When hexagonal Hf6CoSn2 (space group P-62m, #189) is calculated with r²SCAN, the energy above hull is 0.0 meV/atom, the cohesive energy is 5.87 eV/atom, the states at Fermi level is 0.64 per eV per atom, the unenhanced Sommerfeld coefficient is 13.59 mJ/(mol K²), the density is 12.28 g/cm³ and the formation energy with spin-orbit coupling is -0.387 eV/atom.

We ran r²SCAN on Ba2Au3 (space group Cmcm) and found that its energy above hull is 5 meV/atom, its cohesive energy is 3.67 eV/atom, its states at Fermi level is 0.53 per eV per atom, its unenhanced Sommerfeld coefficient is 6.30 mJ/(mol K²), its density is 9.31 g/cm³ and its formation energy with spin-orbit coupling is -0.784 eV/atom.

When cubic Sc2PdAg (space group Fm-3m, #225) is calculated with r²SCAN, the energy above hull is 13 meV/atom, the cohesive energy is 4.33 eV/atom, the states at Fermi level is 0.71 per eV per atom, the unenhanced Sommerfeld coefficient is 6.72 mJ/(mol K²) and the density is 6.70 g/cm³.

We ran PBEsol+DMFT on orthorhombic Cd2LaRh (space group Cmcm, #63) (uniaxially strained by +3% along [010]) and found that its electronic heat capacity coefficient γ is 5.732 mJ/(mol K²).

We ran r2SCAN, harmonic on triclinic ZnHf2Zr3Ta2O16 (space group P1, #1) (element: Zn) and found that its ratio of the lowest phonon gap's upper edge to its lower (1 if there is no gap) by r2SCAN is 1, its zero-point energy by r2SCAN is 69.1 meV per atom, its vibrational entropy at 298 K by r2SCAN is 437 J/(mol K), its mean frequency of Zn's vibrations by r2SCAN is 156 cm⁻¹, its mean force constant of Zn by r2SCAN is 119 N/m and its root-mean-square displacement of Zn along one axis at 0 K by r2SCAN is 0.0446 Å.

We ran r2SCAN+rVV10 on triclinic P2TeO7 (space group P-1, #2) and found that its isochoric heat capacity (50 K) is 27 J/(mol K), its isochoric heat capacity (100 K) is 67 J/(mol K), its isochoric heat capacity (200 K) is 124 J/(mol K), its isochoric heat capacity (298 K) is 160 J/(mol K), its isochoric heat capacity (600 K) is 214 J/(mol K) and its isochoric heat capacity (1000 K) is 235 J/(mol K).

We ran r2SCAN, harmonic on tetragonal RuTaO4 (space group I4_1md, #109) and found that its ratio of the lowest phonon gap's upper edge to its lower (1 if there is no gap) by r2SCAN is 1.01, its zero-point energy by r2SCAN is 70.7 meV per atom and its vibrational entropy at 298 K by r2SCAN is 108.6 J/(mol K).

We ran r²SCAN on NiC4N6 (space group P42/mnm) and found that its vibrational entropy (50 K) is 18 J/(mol K), its vibrational entropy (100 K) is 55 J/(mol K), its vibrational entropy (200 K) is 130 J/(mol K), its vibrational entropy (298 K) is 192 J/(mol K), its vibrational entropy (600 K) is 329 J/(mol K) and its vibrational entropy (1000 K) is 448 J/(mol K).

We ran r²SCAN on triclinic Ag3Au4Sn2 (space group P-1, #2) and found that its energy above hull is 63 meV/atom, its cohesive energy is 3.24 eV/atom, its states at Fermi level is 0.23 per eV per atom, its unenhanced Sommerfeld coefficient is 4.77 mJ/(mol K²), its density is 13.21 g/cm³ and its formation energy with spin-orbit coupling is -0.026 eV/atom.

We ran r2SCAN+rVV10 on hexagonal Mo2SeS3 (space group P-6m2, #187) and found that its vibrational entropy (50 K) is 7.8 J/(mol K), its vibrational entropy (100 K) is 31.2 J/(mol K), its vibrational entropy (200 K) is 88.8 J/(mol K), its vibrational entropy (298 K) is 136.2 J/(mol K), its vibrational entropy (600 K) is 232.2 J/(mol K) and its vibrational entropy (1000 K) is 306.6 J/(mol K).

We ran r2SCAN+rVV10 on monoclinic Ba2SnGeN (space group P2_1/m, #11) and found that its energy above hull is 39 meV/atom, its cohesive energy is 4.12 eV/atom, its states at Fermi level is 0.30 per eV per atom, its unenhanced Sommerfeld coefficient is 3.55 mJ/(mol K²), its density is 5.54 g/cm³ and its formation energy with spin-orbit coupling is -0.766 eV/atom.

We ran PBEsol+DMFT on tetragonal Ni5CuAl4 (space group P4/mmm, #123) and found that its electronic heat capacity coefficient γ is 11.21 mJ/(mol K²).

When Cd2SnS3 (space group P-3m1) is calculated with PBEsol, the entropy at 298.15 K is 235.32 J/(mol K).

When orthorhombic Ta2NbP (space group Cmcm, #63) is calculated with r²SCAN, the energy above hull is 13 meV/atom, the cohesive energy is 7.11 eV/atom, the states at Fermi level is 0.41 per eV per atom, the unenhanced Sommerfeld coefficient is 3.88 mJ/(mol K²), the density is 12.29 g/cm³ and the formation energy with spin-orbit coupling is -0.682 eV/atom.

We ran PBEsol+DMFT on Ta4Co3 (space group P6/mmm) and found that its electronic heat capacity coefficient γ is 18.123 mJ/(mol K²).

We ran PBEsol+DMFT on a (0 0 1)-oriented orthorhombic Hf2TiNi2 surface (space group Immm, #71) (slab thickness = 8.4 Å) and found that its electronic heat capacity coefficient γ is 21.835 mJ/(mol K²).

When monoclinic Ca2N2S (space group C2/c, #15) is calculated with r²SCAN, the vibrational entropy (50 K) is 8.0 J/(mol K), the vibrational entropy (100 K) is 34.0 J/(mol K), the vibrational entropy (200 K) is 88.5 J/(mol K), the vibrational entropy (298 K) is 128.5 J/(mol K), the vibrational entropy (600 K) is 207.0 J/(mol K) and the vibrational entropy (1000 K) is 268.0 J/(mol K).

When tetragonal Ti4CoP (space group I422, #97) is calculated with PBEsol+DMFT, the electronic heat capacity coefficient γ is 25.356 mJ/(mol K²).

When orthorhombic Y6Ir2Ge (space group Immm, #71) is calculated with r²SCAN, the energy above hull is 95 meV/atom, the cohesive energy is 5.46 eV/atom, the states at Fermi level is 0.52 per eV per atom, the unenhanced Sommerfeld coefficient is 10.98 mJ/(mol K²), the density is 7.15 g/cm³ and the formation energy with spin-orbit coupling is -0.692 eV/atom.

We ran r²SCAN on monoclinic Hf2Ti4Ga3C3 (space group C2/c, #15) and found that its energy above hull is 0.0 meV/atom, its cohesive energy is 6.09 eV/atom, its states at Fermi level is 0.38 per eV per atom, its unenhanced Sommerfeld coefficient is 10.7 mJ/(mol K²), its density is 7.70 g/cm³ and its formation energy with spin-orbit coupling is -0.859 eV/atom.

We ran PET-OMAD-S (machine-learned potential) on orthorhombic InAl4As3P2 (space group Imm2, #44) and found that its lowest optical phonon at the zone centre (negative if imaginary) is 50.09 cm⁻¹, its mean linear thermal expansion coefficient at 300 K is 2.635 10⁻⁶/K, its mean Grüneisen parameter at 300 K is 0.348, its heat capacity at constant pressure at 300 K is 219.9 J/(mol K) and its entropy at 298.15 K is 286.8 J/(mol K).

When monoclinic Ta5Mo (space group P2/m, #10) is calculated with r²SCAN, the energy above hull is 38 meV/atom, the cohesive energy is 7.62 eV/atom, the states at Fermi level is 1.00 per eV per atom, the unenhanced Sommerfeld coefficient is 14.16 mJ/(mol K²), the density is 15.74 g/cm³ and the formation energy with spin-orbit coupling is -0.051 eV/atom.

We ran r²SCAN on orthorhombic Mg14MnGa (space group Amm2, #38) and found that its energy above hull is 45 meV/atom, its cohesive energy is 1.87 eV/atom, its states at Fermi level is 0.38 per eV per atom, its unenhanced Sommerfeld coefficient is 14.4 mJ/(mol K²) and its density is 2.25 g/cm³.

We ran r2SCAN, harmonic, at constant volume on cubic Mg32GeSi15 (space group Im-3m, #229) (element: Ge) and found that its harmonic heat capacity at 298 K by r2SCAN is 1075 J/(mol K).

When cubic BaGe2 (space group P4_332, #212) is calculated with r2SCAN, harmonic, at constant volume, the harmonic heat capacity at 298 K by r2SCAN is 72.3 J/(mol K).

When rhombohedral WMoSi3C5 (space group R3m, #160) is calculated with PBEsol+DMFT, the electronic heat capacity coefficient γ is 7.46 mJ/(mol K²).

When orthorhombic In2FeRuGa2 (space group Amm2, #38) is calculated with PBEsol+DMFT, the electronic heat capacity coefficient γ is 24.828 mJ/(mol K²).

When B1 MgTe (element: Te) is calculated with PBEsol, harmonic, at constant volume, the harmonic heat capacity at 298 K by PBEsol is 48.0 J/(mol K).

When hexagonal Zr6RuSi2 (space group P-62m, #189) is calculated with r²SCAN, the energy above hull is 114 meV/atom, the cohesive energy is 6.13 eV/atom, the states at Fermi level is 1.13 per eV per atom, the unenhanced Sommerfeld coefficient is 24.03 mJ/(mol K²) and the density is 6.60 g/cm³.

When cubic MnFe3Co4 (space group Im-3m, #229) is calculated with r²SCAN, the energy above hull is 0.0 meV/atom, the cohesive energy is 4.75 eV/atom, the states at Fermi level is 0.17 per eV per atom, the unenhanced Sommerfeld coefficient is 3.20 mJ/(mol K²) and the density is 8.27 g/cm³.

When monoclinic KMo5O13 (space group P2_1, #4) is calculated with r2SCAN+U, the isochoric heat capacity (50 K) is 51 J/(mol K), the isochoric heat capacity (100 K) is 144 J/(mol K), the isochoric heat capacity (200 K) is 285 J/(mol K), the isochoric heat capacity (298 K) is 361 J/(mol K), the isochoric heat capacity (600 K) is 439 J/(mol K) and the isochoric heat capacity (1000 K) is 460 J/(mol K).

We ran r²SCAN on tetragonal Y2Pt3ZnSn4 (space group P-4m2, #115) and found that its energy above hull is 115 meV/atom, its cohesive energy is 4.73 eV/atom, its states at Fermi level is 0.38 per eV per atom, its unenhanced Sommerfeld coefficient is 9.0 mJ/(mol K²), its density is 10.04 g/cm³ and its formation energy with spin-orbit coupling is -0.731 eV/atom.